Simulation summary

## strontium hexafluoroaurate(V) [P-4m2]
r2SCAN+rVV10 results
volume: 16.0 Å3/atom

## RuIr4 [I4/m]
r2SCAN, with independent particles results
optical constant k of the film at 365 nm: 4.21
optical constant n of the film at a wavelength of 365 nm: 1.96

## Ti6CuGa [P4/mmm]
r2SCAN results
modulus of elasticity in shear: 54.4 GPa
elastic modulus: 141 GPa
Poisson's ratio (μ): 0.30
crystal density: 5.49 g/cm^3
modulus of hydrostatic compression: 115 GPa
universal elastic anisotropy index: 0.38

## ThPtIn [P-62m]
PBEsol with spin–orbit coupling results
highest phonon energy ħω_max: 23 meV

## CdBeS2 [I-42d]
HSE06 results
calculated Eg^dir: 3.55 eV
calculated band-gap energy (incl. SOC): 3.54 eV
crystal density: 4.06 g/cm^3
energy above the lowest-energy combination of other phases: 45 meV/atom

## Co2Fe3Cr(PO4)6 [R3]
r2SCAN+U results
magnetization M: 0.17 μB per atom

## CdI2/HfS2 bilayer
r2SCAN+rVV10 with HSE06 band edges results
remark: this method failed a lab check: barrier for holes
VBO (HfS2 relative to CdI2): -0.210 eV

## cesium hexafluorotitanate(IV) [P-3m1]
r2SCAN results
incompressibility: 26 GPa

## Zr2Ti2GeSi [P4mm], -1% biaxial strain in the (001) plane
OFR2 results
volume: 17.4 Å3/atom

## Li3Ti2V2O8 [C2/m]
r2SCAN+U results
formation energy: -2.72 eV per atom

## Mg3Ag [Pm-3m], start: r²SCAN
G₀W₀@r2SCAN results
τe at 2 eV (G₀W₀): 8.1 fs
G₀W₀ IMFP for 2 eV electrons: 9.5 nm
inelastic lifetime τ of 2 eV holes in the G0W0 approximation: 8.1 fs
hole λ_inel (2 eV, G₀W₀): 9.0 nm
G₀W₀ IMFP for 5 eV electrons: 2.3 nm

## Ba6IrP2I3 [C2/m]
r2SCAN+rVV10 results
calculated Eg^dir: 1.80 eV
calculated band-gap energy (incl. SOC): 1.70 eV

## KSbS2 [C2/c]
r2SCAN+rVV10 shifted to the HSE06 gap results
calculated onset energy in excess of the band gap Eg: 0.19 eV
E_onset (direct absorption, α = 10/μm): 2.98 eV
coefficient of direct absorption for 589 nm light: 0.00 per μm
theoretical maximum power conversion efficiency of a 0.5 μm thick solar cell from direct absorption: 13.7 %

## MgY3O [Pm-3m]
PBEsol results
remark: without LO-TO splitting
top zone-centre optical mode: 371 1/cm

## Sc3HfSi8 (103) surface [Pmm2]
r2SCAN results
surface energy σ: 1.45 J m⁻²

## AgAuCu4I4Br4 [Imm2]
r2SCAN results
crystal density: 5.559 g/cm^3
avg. NN distance rNN: 2.511 angstrom
cell parameter a: 8.074 angstrom
cell parameter along the b axis: 8.300 angstrom
length of lattice vector c: 12.36 angstrom
mean nearest-neighbour (NN) distance of silver for a coordination number of 4: 2.717 angstrom

## PdNi2In [P4/mmm]
HSE03 results
remark: doubtful: it relaxed to a cell whose proportions differ from the given one's by over 8%
electronic DOS in a window of about ±0.2 eV centered on the Fermi energy: 0.398 states/eV per atom
spin polarisation of the electronic states near the Fermi level: -22.50 %
highest spin moment of any atom: 0.867 Bohr magnetons

## Sc4TiN4 [I4/m]
MS2 results
electronic DOS in a window of about ±0.2 eV centered on the Fermi energy: 0.405 states/eV per atom

## vanadium digermanide [I4/mmm]
r2SCAN results
electronic DOS in a window of about ±0.2 eV centered on the Fermi energy: 0.409 states/eV per atom
Fermi velocity averaged over the Fermi surface: 5.158 10⁵ m/s

## junction between InGaAs (31.25% In) and In0.25Al0.6875Ga0.0625As grown on In0.25Ga0.75As(001)
HSE06 with spin–orbit coupling results
VBO (In0.3125Ga0.6875As relative to In0.25Al0.6875Ga0.0625As): 0.390 eV
calculated bandgap of In0.3125Ga0.6875As: 0.809 eV

## Rh2NbGa [I4/mmm]
r2SCAN results
Rh 4d projected DOS at the Fermi level (states/eV per Rh atom): 0.30
Nb 4d projected DOS at the Fermi level (states/eV per Nb atom): 0.59
Ga 4s projected DOS at the Fermi level (states/eV per Ga atom): 0.004
Ga 4p projected DOS at the Fermi level (states/eV per Ga atom): 0.14

## HfNb2N [P4/nmm], +2% biaxial strain in the (001) plane
PET-MAD-S 1.6 (machine-learned potential) results
volume: 15.3 Å3/atom

## Mn3Ni20P6 [Fm-3m]
r2SCAN results
elastic stiffness C11: 300 GPa
elastic stiffness C12: 149 GPa
elastic stiffness C44: 68.8 GPa

## Co3AlNi4 [P2/m], on the lattice of Co3CuNi4
PBEsol results
magnetization M: 0.74 μB per atom

## CrNi5Sb [P4/mmm]
r2SCAN with spin–orbit coupling results
spin-only saturation magnetization μ₀M_s: 0.38 T

## Sn2GeO6 [Pbcn]
r2SCAN results
formation energy: -1.82 eV per atom

## Ho2Si4CN6 [P2_1/c]
r2SCAN results
volume: 11.6 Å3/atom

## K2ZnGe2O6 [C222_1]
HSE06 results
electronic dielectric constant: 2.69
refractive index n: 1.64
linear birefringence: 0.030
normal-incidence reflectance below the band gap: 0.059
αel: 14.6 Å³ per formula unit

## ZrAs2 [P4/nmm]
r2SCAN results
Zr 4d projected DOS at the Fermi level (states/eV per Zr atom): 0.31
As 4s projected DOS at the Fermi level (states/eV per As atom): 0.035
As 4p projected DOS at the Fermi level (states/eV per As atom): 0.29

## YPoI [Pmmn]
HSE06 results
calculated Eg: 1.56 eV

## HoPS4 [I41/acd], at 600 K
r2SCAN results
κL: 0.81 W m-1 K-1
lattice thermal conductivity without isotope scattering: 0.81 W m-1 K-1
lattice thermal conductivity at a grain size of 100 nm: 0.67 W m-1 K-1
phononic thermal diffusivity: 0.46 mm²/s
constant-volume volumetric heat capacity ρc_v: 1.75 MJ/(m³ K)
heat-capacity-weighted relative anharmonic linewidth (% of phonon frequency): 7.2

## MnSbO2At [P2_1/m]
r2SCAN+rVV10 results
absolute value of the spin moment μS at the Mn site (SOC included): 4.03 Bohr magnetons